{"compound": "amorphous 78.6In2O3–21.4ZnO (mol%)", "method": "r²SCAN+rVV10", "remark": "a learned potential made the glass", "clamped-ion relative permittivity": 4.61, "static dielectric constant": 16.4}
{"compound": "amorphous Si0.6B0.4O0.72N0.72", "method": "r²SCAN+rVV10", "remark": "a learned potential made the glass", "clamped-ion relative permittivity": 2.94, "static dielectric constant": 5.29}
{"compound": "amorphous Ta60Hf40 oxide", "method": "r²SCAN+rVV10", "remark": "a learned potential made the glass", "clamped-ion relative permittivity": 4.36, "static dielectric constant": 21.2}
{"compound": "amorphous Ge47Se28Te25", "method": "r²SCAN+rVV10", "remark": "a learned potential made the glass", "clamped-ion relative permittivity": 14.3, "static dielectric constant": 25.8}
{"compound": "amorphous 95.8SiO2–4.2B2O3 (mol%)", "method": "r²SCAN+rVV10", "remark": "a learned potential made the glass; the cells have voids", "clamped-ion relative permittivity": 2.08, "static dielectric constant": 3.61}
{"compound": "amorphous Al62Hf38 oxide", "method": "r²SCAN+rVV10", "remark": "a learned potential made the glass", "clamped-ion relative permittivity": 3.46, "static dielectric constant": 13.0}
{"compound": "amorphous 70B2O3–30Na2O (mol%)", "method": "r²SCAN+rVV10", "remark": "a learned potential made the glass", "clamped-ion relative permittivity": 2.26, "static dielectric constant": 5.59}
{"compound": "amorphous 11.1Ta2O5–88.9TeO2 (mol%)", "method": "r²SCAN+rVV10", "remark": "a learned potential made the glass", "clamped-ion relative permittivity": 4.58, "static dielectric constant": 24.0}
{"compound": "amorphous 23.5In2O3–44.4SnO2–32.1ZnO (mol%)", "method": "r²SCAN+rVV10", "remark": "a learned potential made the glass", "clamped-ion relative permittivity": 4.35, "static dielectric constant": 16.4}
{"compound": "amorphous 58La2O3–42Al2O3 (mol%)", "method": "r²SCAN+rVV10", "remark": "a learned potential made the glass", "clamped-ion relative permittivity": 3.65, "static dielectric constant": 19.8}
{"compound": "amorphous 58.7Al2O3–41.3SiO2 (mol%)", "method": "r²SCAN+rVV10", "remark": "a learned potential made the glass", "clamped-ion relative permittivity": 2.62, "static dielectric constant": 7.43}
{"compound": "amorphous 70.1SiO2–19.5K2O–10.4B2O3 (mol%)", "method": "r²SCAN+rVV10", "remark": "a learned potential made the glass", "clamped-ion relative permittivity": 2.17, "static dielectric constant": 5.61}
{"compound": "amorphous 33.9Na2O–66.1SiO2 (mol%)", "method": "r²SCAN+rVV10", "remark": "a learned potential made the glass", "clamped-ion relative permittivity": 2.24, "static dielectric constant": 6.70}
{"compound": "amorphous Si0.64Mg0.36O0.461N0.786", "method": "r²SCAN+rVV10", "remark": "a learned potential made the glass", "clamped-ion relative permittivity": 3.49, "static dielectric constant": 9.21}
{"compound": "amorphous As39S40Se21", "method": "r²SCAN+rVV10", "remark": "a learned potential made the glass", "clamped-ion relative permittivity": 6.83, "static dielectric constant": 9.53}
{"compound": "amorphous 37Ta2O5–34.2PbO–28.8ZrO2 (mol%)", "method": "r²SCAN+rVV10", "remark": "a learned potential made the glass", "clamped-ion relative permittivity": 4.46, "static dielectric constant": 22.8}